DFT results

rutile SnO2 in P42/mnm
functional: PET-OMat-S (machine-learned potential)
volume of the conventional unit cell: 75.76 Å³
number of atoms in the cell: 6

monoclinic Pt₈DyP₂ in C2/m
functional: r2SCAN meta-GGA
cell volume V: 356.4 Å³
number of atoms in the cell: 22

cubic Rh₂As in Fm-3m
functional: MS1
volume of the conventional unit cell (Z = 4): 182.5 Å³
volume per atom: 15.21 Å³

rhombohedral GeSb₂Se₂Te₂ in R3m
functional: optB88-vdW
unit cell volume (hexagonal axes, 21 atoms): 634.5 Å³

orthorhombic Al₃Fe₄Ge in Pmmm
functional: r2SCAN meta-GGA
conventional cell volume: 102.3 Å³
number of formula units Z: 1
volume per atom: 12.79 Å³

phi-In₂Ag
functional: vdW-DF-cx
unit cell volume: 264.2 Å³
number of atoms in the cell: 12

cubic Cr₄NbSc in F-43m
functional: MS-B86bl
cell volume V: 336.3 Å³
number of atoms in the cell: 24
volume per atom: 14.01 Å³

monoclinic Al₄As₂Se₃ in Cm
functional: r2SCAN+rVV10
unit cell volume: 861.1 Å³
number of atoms in the cell: 36
volume per atom: 23.92 Å³

tetragonal CuK₂F₅ in P4/mmm
functional: r2SCAN meta-GGA
cell volume V: 130.6 Å³
number of formula units Z: 1

monoclinic BiIn₂SbSe₄ in P2/m
functional: DFT-LDA
volume of the conventional unit cell (8 atoms): 208.4 Å³

Nd2NiIn in Cmcm
functional: DFT (PBEsol)
unit cell volume (16 atoms): 393.4 Å³

orthorhombic Pd₃Au₂ in Immm
functional: DFT (PBEsol)
volume of the conventional unit cell (Z = 2): 154.5 Å³
volume per atom: 15.45 Å³